DFT results

PET-OMat-S (machine-learned potential) predicts that Np2Se5 (space group P42/nmc) has a cell volume of 322.1 Å³ and a number of atoms in the cell of 14. DFT-r2SCAN predicts that BeFe$_2$W (space group Fm$\bar{3}$m) has a cell volume (16 atoms) of 187.5 Å³ and a volume per atom of 11.72 Å³. DFT-r2SCAN predicts that O$_8$Si$_3$Zr (space group Immm) has a cell volume of 218.4 Å³ and a number of formula units Z of 2. SCAN predicts that delafossite AgRhO2 (space group R-3m) has a cell volume (hexagonal axes) of 152.2 Å³ and a number of formula units Z of 3. r²SCAN+rVV10 predicts that AlBiO$_4$ (space group Cmmm) has a cell volume of 134.2 Å³ and a number of atoms in the cell of 12. PET-OMat-S (machine-learned potential) predicts that Al$_2$TiW (space group Pmmm) has a cell volume (4 atoms) of 62.83 Å³. PET-OMAD-S (machine-learned potential) gives CdCl$_6$IrK (space group C2) a cell volume (18 atoms) of 496.8 Å³. PET-MAD-S 1.6 (machine-learned potential) predicts that Hg$_3$MgS$_2$Se$_2$ (space group R3m) has a cell volume (hexagonal axes) of 523.7 Å³ and a number of formula units Z of 3. DFT-PBEsol gives Ag$_2$BeHfS$_4$ (space group I$\bar{4}$2m) a cell volume (Z = 2) of 326.7 Å³. PET-OMAD-S (machine-learned potential) gives Cd$_2$HgS$_2$Se (space group P3m1) a cell volume (Z = 1) of 156.1 Å³. DFT-PBEsol predicts that Ba12Sr10CaMg (space group C2/m) (remark: doubtful: it relaxed to a cell whose proportions differ from the given one's by over 8%) has a cell volume (48 atoms) of 2552 Å³. DFT-r2SCAN predicts that orthorhombic indium tungstate has a cell volume of 1274 Å³ and a number of atoms in the cell of 68. DFT-HSE06 gives AsHf$_4$Mg$_4$Sb$_3$ (space group Amm2) a cell volume of 536.0 Å³ and a number of formula units Z of 2. DFT-PBE gives AgNaO (space group R3m) a cell volume (hexagonal axes) of 575.3 Å³, a number of atoms in the cell of 36 and a volume per atom of 15.98 Å³. PBEsol+D3 predicts that As$_5$Ga$_3$In$_2$ (space group I$\bar{4}$m2) has a cell volume of 497.4 Å³ and a number of formula units Z of 2. MACE-MPA-0 (machine-learned potential) gives CsHgSe$_3$Y (space group Cmcm) a cell volume (24 atoms) of 787.0 Å³ and a volume per atom of 32.79 Å³. rev-vdW-DF2 gives Li$_3$Pd$_2$ (space group R$\bar{3}$m) a cell volume (hexagonal axes) of 204.8 Å³ and a number of formula units Z of 3. DFT-r2SCAN gives Ir$_2$RhS$_4$ (space group C2/m) a cell volume (42 atoms) of 675.4 Å³. DFT-PBEsol predicts that CdLaPd (space group P$\bar{6}$2m) has a cell volume (Z = 3) of 207.3 Å³. DFT-r2SCAN gives Mn$_2$Na$_3$ScSe$_6$ (space group C2/m) a cell volume of 527.0 Å³ and a number of formula units Z of 2. PBE+U predicts that CsFe$_2$Na$_7$O$_6$ (space group C2/m) has a cell volume of 544.0 Å³, a number of formula units Z of 2 and a volume per atom of 17.00 Å³. AM05 predicts that SnSiO4 (space group F-43m) has a cell volume (24 atoms) of 552.8 Å³. DFT-HSE06 gives AlSnO(BO3) (space group Pnma) a cell volume of 319.2 Å³ and a number of formula units Z of 4. WC gives BHf$_2$Ru$_6$ (space group Fm$\bar{3}$m) a cell volume (Z = 4) of 509.0 Å³.